Calculated properties

Calculations on La5PdZn4 [P4/mmm] with r2SCAN yield a free-carrier plasma energy without interband screening of 3.76 eV, a minimum unscreened plasma energy over polarizations of 3.03 eV, a lowest volume plasmon energy Ep of 11.55 eV, a plasmonic quality factor −ε1/ε2 at 633 nm of 0.19, a solar absorptance αs (opaque) of 38 % and a luminous transmittance of a 10 nm thick film of 23 %.